First-principles data

rhombohedral Cs4Ce3YSe8 (R-3m) by r2SCAN+rVV10 => E_VBM − E_VBM(opposite spin) 0.02 eV, onset of opposite-spin states above the bottom of the conduction band 0.03 eV
monoclinic Rb2UCl5F (Cm) by r2SCAN+U => E_VBM − E_VBM(opposite spin) 1.79 eV, onset of opposite-spin states above the bottom of the conduction band 0.78 eV
triclinic Rb2CaPu3O12 (P-1) by r2SCAN+U => E_VBM − E_VBM(opposite spin) 0.21 eV, onset of opposite-spin states above the bottom of the conduction band 0.16 eV
trigonal MnScInF6 (P312) by r2SCAN+U => E_VBM − E_VBM(opposite spin) 0.41 eV, onset of opposite-spin states above the bottom of the conduction band 0.28 eV
rhombohedral EuSiF6 (R-3m) by DFT-r2SCAN => E_VBM − E_VBM(opposite spin) 6.14 eV, onset of opposite-spin states above the bottom of the conduction band 0.38 eV
triclinic CsCuCoBr5 (P-1) by r2SCAN+U+rVV10 => E_VBM − E_VBM(opposite spin) 0.23 eV, onset of opposite-spin states above the bottom of the conduction band 1.97 eV
monoclinic Cm3Si2S8I (C2/c) by DFT-r2SCAN => E_VBM − E_VBM(opposite spin) 0.04 eV, onset of opposite-spin states above the bottom of the conduction band 0.03 eV
rhombohedral Mg2Am3Sb3O14 (R-3m) by DFT-r2SCAN => E_VBM − E_VBM(opposite spin) 2.81 eV, onset of opposite-spin states above the bottom of the conduction band 0.41 eV
monoclinic Eu(HF)(BF4)2F (P21/m) by DFT-r2SCAN => E_VBM − E_VBM(opposite spin) 0.78 eV, onset of opposite-spin states above the bottom of the conduction band 3.77 eV
C13H15CuN3O6S (P-1) by r2SCAN+rVV10 => E_VBM − E_VBM(opposite spin) 0.33 eV, onset of opposite-spin states above the bottom of the conduction band 0.10 eV
monoclinic CrF5 (C2/c) by r2SCAN+U+rVV10 => E_VBM − E_VBM(opposite spin) 1.15 eV, onset of opposite-spin states above the bottom of the conduction band 0.85 eV
triclinic Fe2TiO5 (P1) by r2SCAN+U => E_VBM − E_VBM(opposite spin) 0.06 eV, onset of opposite-spin states above the bottom of the conduction band 0.26 eV